Computed values

With r2SCAN, we obtain for Ir6O19Sr4 in I23 a T_vis (daylight, 10 nm thick film) of 88 %, a negative of the ratio of the real to the imaginary part of the permittivity at 633 nm of 0.78, a reflectance R at λ = 633 nm of 45 %, a polarization-dependent reflectance difference (633 nm) of 0 points, an imaginary part of the interband dielectric function averaged over 800–2500 nm of 21.8 and a volume-normalized absorption cross-section of a small spherical particle in water, averaged over λ = 700–1350 nm of 17.1 μm² per μm³.
Calculations on the tantalum (110)/4H silicon carbide (10-10) interface with r2SCAN+rVV10 (remark: this method failed a lab check: work of separation) yield a work per unit area to separate the interface into two free surfaces of 3.98 J/m^2.
With r2SCAN+D3, we obtain for melt-quenched amorphous Ge34Te56.1Se9.9 (remark: a learned potential made the glass) a ΔE_f of 0.023 eV/atom.
Calculations on Co2O24P6Ti3V in P1 with r2SCAN+U yield a site-projected magnetic moment of V of 1.50 μ_B.
With r2SCAN+U shifted to the HSE06 gap, we obtain for AsCaCoFO4 in C2/c a direct-transition absorption onset at α = 1 × 10⁴ cm⁻¹ of 5.19 eV, a calculated E_onset − E_g of 0.79 eV, a direct-transition absorption onset at α = 10 × 10⁴ cm⁻¹ of 6.02 eV, a direct optical absorption coefficient α at λ = 589 nm of 0.00 per μm and a limiting efficiency of a 0.5-micrometre-thick solar cell based on the direct absorption spectrum of 0.0 %.
With r2SCAN+rVV10 shifted to the HSE06 gap, we obtain for C4H4N2NiO10V4 in Cmcm a real part of the refractive index for E ∥ a at 589 nm of 2.30, a refractive index for 589 nm light polarised parallel to the b-axis of 2.32 and an index of refraction along c at a wavelength of 589 nm of 2.92.
With r2SCAN, we obtain for LiORb (001) in Pnma (Rb-terminated, with O beneath, from the bulk band edges) a surface electron affinity χ of -1.0 eV.
With r2SCAN+U, we obtain for SrMn2(P2O7)2 in P-1 (at 300 K) a lattice contribution to the thermal conductivity of 2.7 W/(m·K), a lattice contribution to thermal conductivity in the isotopically pure limit of 2.7 W/(m·K), a lattice thermal conductivity at a crystallite size of 100 nm of 2.3 W/(m·K), a lattice component of thermal diffusivity of 1.2 mm²/s, a constant-volume volumetric heat capacity ρc_v of 2.19 MJ/(m³ K) and an anharmonic phonon linewidth as a percentage of phonon frequency (weighted by heat capacity) of 2.3.
With r2SCAN, we obtain for Cu8Sn in I4/mmm a B_0 of 145 GPa.
Calculations on Cu2InPt9 in P4/mmm with r2SCAN yield an ε′(633 nm) of -14 and an imaginary permittivity ε″ at 633 nm of 21.
Calculations on CuGeY2 in Amm2 with r2SCAN yield an elastic tensor component C11 of 139 GPa, an elastic tensor component C12 of 55.0 GPa, an elastic tensor component C13 of 50.9 GPa, an elastic tensor component C22 of 133 GPa, an elastic tensor component C23 of 43.1 GPa and an elastic tensor component C33 of 132 GPa.
Calculations on Rb4SSe4Te in Cm (biaxial ε_∥ = +0.8%, (100) plane) with HSE06 yield a calculated band gap E_g of 1.8 eV.
With r2SCAN, we obtain for Ba2BiCu4Sb3 in P-4m2 a volume-specific absorption cross-section σ_abs/V of a small sphere in H₂O (400–700 nm) of 13 μm²/μm³ and a volume-specific absorption cross-section σ_abs/V of a small sphere in H₂O (700–1350 nm) of 10 μm²/μm³.
With r2SCAN, we obtain for C3Hf2V4Zn3 in C2/c a number of 2p electrons per carbon atom in filled states of 3.3 and an occupied C 2p band center relative to the Fermi level of -4.24 eV.
Calculations on Cs3S8Sc3Zr in R-3m with r2SCAN+rVV10 yield a mean atomic volume of 27 Å3/atom.
With r2SCAN+rVV10, we obtain for the Sr2Sn (001)/silver aluminum sulfide (110) interface a work per unit area to separate the interface into two free surfaces of 1.11 J/m^2, a shortest film–substrate distance of 2.72 Å and an interface dipole of -1.64 eV.
Calculations on F6KSb in Fm-3m (under uniaxial strain of +1% in the [001] direction) with r2SCAN yield a ΔE vs. the undeformed cell of 0.021 meV per atom and an applied uniaxial stress (σ > 0 for tension) of 0.441 GPa.
Calculations on double perovskite CoO6Sr2Te (for T = 300 K) with r2SCAN+U yield a median free path ℓ of the phonons that carry heat of 14 nm, a median velocity of the phonons responsible for heat conduction of 2.8 km s⁻¹ and a median lifetime of heat-carrying phonons of 4.4 ps.
With r2SCAN+DMFT at 600 K with a fixed double counting, paramagnetic, we obtain for inverse Heusler Mn2CoSi in F-43m a DMFT gap in the paramagnetic phase of 0.0 eV, a maximum instantaneous local moment along a single axis (DMFT) of 2.98 μ_B and a DMFT local moment m_loc on long timescales of 2.61 μ_B.
Calculations on the Cd 3d5/2 core level of zinc-blende CdSe in F-43m with HSE06 yield a core-level-to-VBM binding energy difference of 401.72 eV.
With r2SCAN+rVV10 with HSE06 band edges, we obtain for strontium chloride (111) on molybdenum diselenide (0001) an E_v(film) - E_v(substrate) of -2.57 eV and an E_c(film) - E_c(substrate) of 2.68 eV.
Calculations on C16H18Cl2N2OZn in P-1 with r2SCAN+rVV10 yield an electron effective mass for density of states calculations of 7.6 m_e, an effective density of states in the conduction band at room temperature of 5.3e+20 cm^-3, an energy distance from the lowest conduction band to the next of 0.05 eV, a m_h* of 12 m_e, a density-of-states mass m_d* for holes of 6.8 m_e and a 300 K effective density of valence-band states N_V of 4.4e+20 cm^-3.
With r2SCAN, we obtain for Co4Sn6Zr in I-42m (remark: metallic, and in good metals electrons carry most of the heat) a Pugh ratio (K/G) of 2.23, a speed of sound (longitudinal) of 4.71 km s⁻¹, a transverse elastic wave velocity v_t of 2.49 km s⁻¹, a Debye-averaged speed of sound of 2.79 km s⁻¹, a Debye temperature (Θ_D) of 315 K and a minimum lattice contribution to the thermal conductivity of 0.78 W/(m·K).
Calculations on F4KNp in Cmmm with r2SCAN+U yield a principal EFG component V_zz at the K site of -2.02 ×10²¹ V/m², an asymmetry parameter of the electric field gradient at K of 0.07, a K NQCC (absolute value) of 2.94 MHz, a maximum potassium nuclear quadrupole resonance (NQR) frequency of 1.47 MHz, a principal EFG component V_zz at the F site of 2.64 ×10²¹ V/m² and an asymmetry parameter of the electric field gradient at F of 0.93.